DFT results

r2SCAN predicts that AuNbN2 [R-3m] has a unit-cell volume (hexagonal axes) of 160.4 Å³, a number of atoms in the cell of 12 and a volume per atom of 13.37 Å³.

PBEsol predicts that BaSrZrTiO6 [Pmm2] has a unit-cell volume of 268.5 Å³ and a number of formula units Z of 2.

r2SCAN+U predicts that CrWF6 [R-3, No. 148] has a unit-cell volume (hexagonal axes) of 310.1 Å³ and a number of atoms in the cell of 24.

r2SCAN predicts that NaGeOsO5 [C2/c, No. 15] has a unit-cell volume (32 atoms) of 387.8 Å³.

PBE predicts that WSbO5 [Pnma, No. 62] has a unit-cell volume (28 atoms) of 490.2 Å³.

HSE06 gives Sr2PdCu [R3m, No. 160] a unit-cell volume (hexagonal axes) of 395.1 Å³ and a number of formula units Z of 3.

r2SCAN predicts that LiSc4Se5 [I4/m, No. 87] has a unit-cell volume of 404.2 Å³, a number of formula units Z of 2 and a volume per atom of 20.21 Å³.

MACE-MPA-0 (machine-learned potential) gives TiNbCo3Al3 [R-3m, No. 166] a unit-cell volume (hexagonal axes) of 326.7 Å³, a number of formula units Z of 3 and a volume per atom of 13.61 Å³.

PET-OMAD-S (machine-learned potential) gives In2AlAs2Sb [Imm2, No. 44] a unit-cell volume (Z = 2) of 340.7 Å³.

RPBE gives Pb2ZrHfO6 [P4mm, No. 99] a unit-cell volume of 151.6 Å³ and a number of formula units Z of 1.

r2SCAN+rVV10 gives Ca2ZnH2 [I4/mmm, No. 139] a unit-cell volume of 177.3 Å³, a number of formula units Z of 2 and a volume per atom of 17.73 Å³.

r2SCAN predicts that Sr2Ca3Ga4 [P21/c, No. 14] has a unit-cell volume of 544.0 Å³ and a number of atoms in the cell of 18.

LDA gives TeSe2 [C2, No. 5] (remark: doubtful: it relaxed to a cell whose proportions differ from the given one's by over 8%) a unit-cell volume (6 atoms) of 154.5 Å³.

PET-OMAD-S (machine-learned potential) predicts that TiNbSi4 [F222, No. 22] has a unit-cell volume of 339.1 Å³ and a number of formula units Z of 4.

MACE-MPA-0 (machine-learned potential) predicts that SrCaO2 [P4/mmm, No. 123] has a unit-cell volume of 63.72 Å³, a number of atoms in the cell of 4 and a volume per atom of 15.93 Å³.

r2SCAN+U gives Li4CuNi3O8 [C2/m, No. 12] a unit-cell volume (Z = 2) of 273.0 Å³.

r2SCANh predicts that Hg2Ta2O7 [Fd-3m, No. 227] has a unit-cell volume (88 atoms) of 1142 Å³.

r2SCAN predicts that Zn2In2O5 [R3m, No. 160] has a unit-cell volume (hexagonal axes, 27 atoms) of 348.0 Å³.

r2SCAN predicts that LuPaO4 [P4/mmm] has a unit-cell volume of 75.48 Å³ and a number of formula units Z of 1.

LDA gives Cd3SeTe2 [P3m1, No. 156] a unit-cell volume of 186.8 Å³ and a number of formula units Z of 1.

PBE predicts that Hf2ZrVO8 [Pmm2, No. 25] has a unit-cell volume (12 atoms) of 130.7 Å³ and a volume per atom of 10.89 Å³.

vdW-DF-cx gives CuCoO2 delafossite a unit-cell volume (hexagonal axes, Z = 3) of 117.1 Å³.

r2SCAN gives CsLi2BiBr6 [R-3] a unit-cell volume (hexagonal axes, 30 atoms) of 1120 Å³.

PBEsol gives Sb [P4/mmm, No. 123] a unit-cell volume of 28.74 Å³, a number of atoms in the cell of 1 and a volume per atom of 28.74 Å³.

r2SCAN gives Nb4SiCN2 [Pmm2, No. 25] a unit-cell volume of 100.4 Å³ and a number of atoms in the cell of 8.

LDA gives Ga4Bi3Sb [P-43m, No. 215] a unit-cell volume (8 atoms) of 238.3 Å³.

r2SCAN+rVV10 predicts that tetragonal BaO2 [I4/mmm] has a unit-cell volume of 98.16 Å³ and a number of atoms in the cell of 6.

r2SCAN predicts that Sn3Ge3Si2 [Fmm2, No. 42] has a unit-cell volume (32 atoms) of 844.4 Å³.

rev-vdW-DF2 predicts that GeAs2Te4 [P63mc, No. 186] has a unit-cell volume of 391.4 Å³, a number of formula units Z of 2 and a volume per atom of 27.96 Å³.

r2SCAN gives Cs2RbTlF4 [P2/m] a unit-cell volume (8 atoms) of 195.4 Å³.

LDA gives AgAlSnSe4 [I-4] a unit-cell volume of 354.4 Å³ and a number of atoms in the cell of 14.

PBE predicts that orthorhombic Mn2B has a unit-cell volume of 425.3 Å³ and a number of formula units Z of 16.